Calculated properties

With PET-MAD-S 1.6 (machine-learned potential), we obtain for HfPo (space group P63/mmc) a volume of the conventional unit cell (Z = 2) of 101.0 Å³.

Calculations on PdIn (space group Pm-3m) with LDA yield a volume of the conventional unit cell (2 atoms) of 33.68 Å³.